Simulation summary

La₂Ir (P3̄m1, no. 164); DFT-r2SCAN; volume of the conventional unit cell: 106.6 Å³; number of atoms in the cell: 3
Ba₂FeTeO₆ (I4/mmm, no. 139); r2SCAN+U; cell volume V: 275.4 Å³; number of atoms in the cell: 20; volume per atom: 13.77 Å³
PdZn₃ (I4/mmm, no. 139); DFT-r2SCAN; volume of the unit cell (16 atoms): 221.8 Å³
InAl₂P₂As (I4̄m2, no. 119); PET-OMAD-S (machine-learned potential); conventional cell volume (12 atoms): 273.6 Å³; volume per atom: 22.80 Å³